compound  symmetry  case  method  calculated E<sub>g</sub>^dir [eV]
Ba<sub>2</sub>AuAs  R-3m  on the lattice of Ba2AuP  GW (G0W0@r2SCAN)  0.967
SbSe2  C2/m  started as C2  HSE06+D3(BJ)  1.332